* amorphous Cu64La23Ti13: r2SCAN (remark: a learned potential made the glass; this method failed its lab check) total thermal conductivity at 300 K 5.02 W/(m K), electronic thermal conductivity at 300 K 4.62 W/(m K), vibrational thermal conductivity at 300 K 0.41 W/(m K)
* amorphous Zr54Cu28Al18: r2SCAN (remark: a learned potential made the glass; this method failed its lab check) total thermal conductivity at 300 K 4.67 W/(m K), electronic thermal conductivity at 300 K 4.14 W/(m K), vibrational thermal conductivity at 300 K 0.53 W/(m K)
* amorphous W51Y20Al17Ta12: r2SCAN (remark: a learned potential made the glass; some cells are partly ordered; this method failed its lab check) total thermal conductivity at 300 K 4.35 W/(m K), electronic thermal conductivity at 300 K 3.91 W/(m K), vibrational thermal conductivity at 300 K 0.44 W/(m K)